Computed values

- scandium hafnium zirconium arsenide ScHf2ZrAs4 [P2/m, monoclinic]: r2SCAN E_hull 43 meV atom⁻¹, E_coh per atom 5.51 eV/atom, total DOS at the Fermi energy 0.42 per eV per atom, bare Sommerfeld coefficient 7.92 mJ/(mol K²), calculated density 8.23 g/cm³, ΔHf (incl. SOC) -1.271 eV/atom
- HfNi2Al5 [I4/mmm]: r2SCAN E_hull 13 meV atom⁻¹, E_coh per atom 4.78 eV/atom, total DOS at the Fermi energy 0.28 per eV per atom, bare Sommerfeld coefficient 5.28 mJ/(mol K²), calculated density 6.26 g/cm³, ΔHf (incl. SOC) -0.578 eV/atom
- intermetallic Ti4Mo3 [Cm, monoclinic], at 5 gigapascals: PBEsol+DMFT Sommerfeld coefficient γ 23.443 mJ/(mol K²)
- NbIr5 [Cmmm]: r2SCAN E_hull 40 meV atom⁻¹, E_coh per atom 7.43 eV/atom, total DOS at the Fermi energy 0.57 per eV per atom, bare Sommerfeld coefficient 8.04 mJ/(mol K²), calculated density 19.9 g/cm³, ΔHf (incl. SOC) -0.414 eV/atom
- WC-type NbN, at 2.5 gigapascals: PBEsol lowest optical phonon frequency at Γ (imaginary shown as negative) 532.8 cm-1, linear CTE α_avg (300 K) 4.003 10⁻⁶/K, linear thermal expansion coefficient perpendicular to the c axis at 300 K 4.208 10⁻⁶/K, linear thermal expansivity along c at 300 K 3.593 10⁻⁶/K, thermodynamic Grüneisen parameter γth at 300 K 1.471, isobaric heat capacity at 300 K 36.38 J/(mol K) [observed: NbN (fcc, Fm-3m) at ambient pressure: linear thermal expansion coefficient 10.1 10⁻⁶/K; NbN (phase not stated) at ambient pressure: linear thermal expansion coefficient 10.1 10⁻⁶/K (293 to 543 K), heat capacity 43.35 J/(mol K) (298 K)]
- protactinium neptunium oxide Pa2NpO6 [P-3m1, trigonal]: r²SCAN+U E_hull 0.0 meV atom⁻¹, total DOS at the Fermi energy 0.31 per eV per atom, bare Sommerfeld coefficient 6.57 mJ/(mol K²), calculated density 10.63 g/cm³, electronic density of states N(EF) with SO coupling 0.45 per eV per atom
- Ga3 H1 N3 Na1 [P3m1, trigonal]: r²SCAN, harmonic band-edge frequency ratio f_upper/f_lower of the first phononic bandgap calculated with r2SCAN (1 if no gap exists) 1.23, zero-point vibrational energy (ZPVE) from the r2SCAN meta-GGA 85.0 meV atom⁻¹, lattice vibrational entropy (r2SCAN, T = 298 K) 132.0 J/(mol K)
- Au5Sn with Zn on 1 of 4 Sn sites: r2SCAN relative formation volume ΔVf/V_elements -3.24 %, enthalpy of formation -0.0380 eV/atom, energy relative to the lowest-energy decomposition products 0.035 eV/atom
- Cu2CdGeTe2Se2 [Fmm2]: r²SCAN+rVV10 S_vib(50 K) 55.2 J/(mol K), S_vib(100 K) 134.4 J/(mol K), S_vib(200 K) 249.6 J/(mol K), S_vib(298 K) 324.8 J/(mol K), S_vib(600 K) 461.6 J/(mol K), S_vib(1000 K) 562.4 J/(mol K)
- S1 Se3 Zn4 [P-43m, cubic]: r2SCAN V(300 K) 22.11 Å3/atom, theoretical density at a temperature of 300 K 4.98 g/cm³, B_static 68 GPa, bulk modulus (0 K) 67 GPa, bulk modulus (300 K) 66 GPa, Cp at 300 K 188.8 J/(mol K)
- strontium nickel antimonide SrNiSb [P-6m2, hexagonal]: r²SCAN+rVV10 E_hull 73 meV atom⁻¹, E_coh per atom 3.93 eV/atom, total DOS at the Fermi energy 0.66 per eV per atom, bare Sommerfeld coefficient 4.68 mJ/(mol K²), calculated density 5.95 g/cm³, ΔHf (incl. SOC) -0.716 eV/atom
- Hf2Ni6B [Fm-3m]: PBEsol+DMFT Sommerfeld coefficient γ 14.850 mJ/(mol K²)
- ReB2-type MnB2 [P63/mmc], double counting: fixed, bands: r2scan, kelvin: 600: r²SCAN+DMFT at 600 K with a fixed double counting DMFT magnetic-ion character of the band-edge states (lesser of the two edge values, 0 if there is no gap or a broad band defines it) 0.00 %, electronic heat capacity coefficient by DMFT 2.7 mJ/(mol K²) [observed: MnB2 (P6/mmm): Sommerfeld coefficient 2.799 mJ/(mol K²)]
- strontium rhodium germanide SrRh2Ge4 [P63/mmc, hexagonal]: PET-MAD, harmonic, at constant volume, on a structure that the potential relaxed and DFT didn't harmonic phonon heat capacity at 298 K calculated with a machine-learned potential 167.3 J/(mol K)
- calcium manganese gallium germanide Ca3MnGa3Ge2 [P-62m, hexagonal]: r2SCAN E_hull 106 meV atom⁻¹, E_coh per atom 3.37 eV/atom, total DOS at the Fermi energy 0.32 per eV per atom, bare Sommerfeld coefficient 6.75 mJ/(mol K²), calculated density 4.71 g/cm³
- As1 C1 N1 Ti3 [P-3m1, trigonal]: r2SCAN E_hull 67 meV atom⁻¹, E_coh per atom 6.18 eV/atom, total DOS at the Fermi energy 0.24 per eV per atom, bare Sommerfeld coefficient 3.36 mJ/(mol K²), calculated density 5.68 g/cm³
- Ca2Ni5Zn12 [R-3m]: r2SCAN E_hull 33 meV atom⁻¹, E_coh per atom 2.63 eV/atom, total DOS at the Fermi energy 0.47 per eV per atom, bare Sommerfeld coefficient 21.1 mJ/(mol K²), calculated density 6.94 g/cm³
- indium titanium nitride InTi4N3 [P63/mmc, hexagonal]: r²SCAN+DMFT at 600 K with a fixed double counting DMFT magnetic-ion character of the band-edge states (lesser of the two edge values, 0 if there is no gap or a broad band defines it) 0.00 %, electronic heat capacity coefficient by DMFT 4.72 mJ/(mol K²)
- GdAg2In [Fm-3m]: r2SCAN E_hull 0.0 meV atom⁻¹, E_coh per atom 3.42 eV/atom, total DOS at the Fermi energy 0.33 per eV per atom, bare Sommerfeld coefficient 3.12 mJ/(mol K²), calculated density 9.47 g/cm³
- Ba3HoRu2O9 [P63/mmc]: r2SCAN CV at 50 K 75 J/(mol K), CV at 100 K 160 J/(mol K), CV at 200 K 260 J/(mol K), CV at 298 K 306 J/(mol K), CV at 600 K 354 J/(mol K), CV at 1000 K 366 J/(mol K)
- MnCuGa2 [P4/mmm]: r2SCAN E_hull 32 meV atom⁻¹, E_coh per atom 3.34 eV/atom, total DOS at the Fermi energy 0.33 per eV per atom, bare Sommerfeld coefficient 3.16 mJ/(mol K²), calculated density 7.91 g/cm³
- CaMg6Ga6 [Immm]: r2SCAN E_hull 83 meV atom⁻¹, E_coh per atom 2.44 eV/atom, total DOS at the Fermi energy 0.29 per eV per atom, bare Sommerfeld coefficient 8.7 mJ/(mol K²), calculated density 3.88 g/cm³
- scandium magnesium zirconium oxide Sc2MgZrO [P4/mmm, tetragonal]: r2SCAN E_hull 64 meV atom⁻¹, E_coh per atom 4.91 eV/atom, total DOS at the Fermi energy 0.64 per eV per atom, bare Sommerfeld coefficient 7.60 mJ/(mol K²), calculated density 4.10 g/cm³
- Ge2 Mo1 Pt2 Si1 [Pmc21, orthorhombic], (0 1 0) slab, 9.3 Å thick film: PBEsol+DMFT Sommerfeld coefficient γ 8.598 mJ/(mol K²)